| compound | space group | theory | remark | magnetic moment per formula unit [μB] |
|---|---|---|---|---|
| rhombohedral antimony telluride | - | rev-vdW-DF2 | - | 0.00 |
| Pb2ZnTiO5 | P4mm | vdW-DF-cx | - | 0.00 |
| Ta-Mn-Pt compound TaMnPt6 | P4/mmm, No. 123 | rVV10 | - | 4.79 |
| LaEuOF3 | P4/nmm, No. 129 | r²SCAN | the magnetic order is undecided | 7.00 |